{"compound": "orthorhombic PdCs2Se2", "space_group": "Immm, #71", "method": "SCAN", "conventional cell volume [Å³]": 324.3, "number of formula units Z": 2}
{"compound": "TaTiMoPt", "space_group": "I4/mmm", "method": "HSEsol", "cell volume V [Å³]": 251.7, "number of atoms in the cell": 16, "volume per atom [Å³]": 15.73}
{"compound": "tetragonal Au4Pt2Ge", "space_group": "I4/mmm, #139", "method": "r2SCAN", "unit cell volume [Å³]": 232.3, "number of atoms in the cell": 14}
{"compound": "La2ZnZr3O10", "space_group": "I-4m2", "method": "MACE-MPA-0 (machine-learned potential)", "volume of the conventional unit cell [Å³]": 470.7, "number of atoms in the cell": 32}
{"compound": "antifluorite Na2S", "method": "LDA", "unit cell volume (12 atoms) [Å³]": 261.8, "volume per atom [Å³]": 21.82}
{"compound": "orthorhombic Ni9PtFeMn", "space_group": "Amm2, #38", "method": "SevenNet-0 (machine-learned potential)", "unit-cell volume (Z = 2) [Å³]": 274.1}
{"compound": "Ca2Ir2O7", "space_group": "Fd-3m", "method": "r2SCAN", "unit cell volume [Å³]": 1058, "number of atoms in the cell": 88, "volume per atom [Å³]": 12.02}
{"compound": "trigonal RhIr2Mg6", "space_group": "P-3m1, #164", "method": "PBEsol", "volume of the conventional unit cell (Z = 1) [Å³]": 146.0}